DFT results

We ran r2SCAN+rVV10 and r2SCAN on ordered Sn₀.₅Ge₀.₅Te (R3m) and found that its max. thickness-shear k² is 22.5 %, its maximum e31,f of a clamped film is 1.19 C/m² and its maximum harvesting FOM (e31,f)²/(ε_0ε_r) is 5.1 GPa.